Calculated properties

Calculations on CaSn2S5 (space group Pmmn) with rVV10 yield a unit cell volume (16 atoms) of 437.2 Å³ and a volume per atom of 27.33 Å³. With r2SCAN+D3, we obtain for IrSe$_2$ (iridium selenide) (space group Pnma, orthorhombic) a unit cell volume of 468.5 Å³ and a number of atoms in the cell of 24.